compound  space group  case  functional  remark  result
InAl4P5  I-4  -  HSE06  -  calculated energy band gap 2.4 eV
BiO8ScV2  P-3m1, no. 164  holes in the valence band  r²SCAN+SOC  -  thermoelectric power (TEP) at 900 K with doping of 1e+18 per cubic centimetre 774 μV/K; thermoelectric power (TEP) at 900 K with doping of 1e+19 per cubic centimetre 576 μV/K; thermoelectric power (TEP) at 900 K with doping of 1e+20 per cubic centimetre 377 μV/K; thermoelectric power (TEP) at 900 K with doping of 1e+21 per cubic centimetre 179 μV/K
Au3Ca2Ga4Mg  P-4m2, no. 115  -  r²SCAN  -  number of electrons in occupied 5d states per Au atom 9.6; Au 5d-band center vs. EF (occupied states) -5.19 eV; number of electrons in occupied 4s states per Ga atom 1.4; Ga 4s-band center vs. EF (occupied states) -6.38 eV; number of electrons in occupied 4p states per Ga atom 2.7; Ga 4p-band center vs. EF (occupied states) -2.82 eV
Pd2P2O7  C2/m  -  r²SCAN shifted to the HSE06 gap  -  E_onset (direct absorption, α = 1/μm) 3.06 eV; calculated energy difference ΔE (absorption onset minus band gap) 0.29 eV; E_onset (direct absorption, α = 10/μm) 3.44 eV; direct optical absorption coefficient α at λ = 589 nm 0.00 per μm; limiting efficiency of a 0.5-micrometre-thick solar cell based on the direct absorption spectrum 4.2 %
LaOSe  Cmce, no. 64  -  r²SCAN  -  average self-force constant of La 166 N/m; average self-force constant of O 113 N/m; average self-force constant of Se 105 N/m
NpPd2Si2(100) surface  I4/mmm, no. 139  thickness t = 4.0 Å  PBEsol+SOC  not the ground state; doubtful: differences from other cells or methods may come from unequal k-meshes, smearings or other settings  net magnetic moment μ 0.7 μB/atom
AgF6Nb  P42/mcm, no. 132  -  r²SCAN  -  formation energy relative to the convex hull 0.0 meV atom⁻¹; E_coh per atom 4.68 eV/atom; density 4.47 g/cm³
calcite-type BFeO3(10-14) surface  -  outermost layer O, subsurface FeBO, from the bulk band edges  r²SCAN+U  -  VBM depth below vacuum 7.8 eV